DFT results

According to hybrid DFT (HSE06), tetragonal Ga4GeSb2Se (I-42m, No. 121) has a calculated band gap of 0.72 eV. According to DFT (r2SCAN), L12 Fe3Pt (Pm-3m) has a mean Bader basin volume (Fe) of 11.1 Å³ and a mean Bader basin volume (Pt) of 19.4 Å³. At the DFT (r2SCAN) level, Li6WN4 (P42/nmc) (at 300 K) shows a frequency below which heat is carried (50%) of 66 cm-1 and a frequency below which heat is carried (90%) of 279 cm-1. At the DFT (r2SCAN) level, Ti4CP2N (P-3m1) shows a mean interband ε2 from 800 to 2500 nm of 29.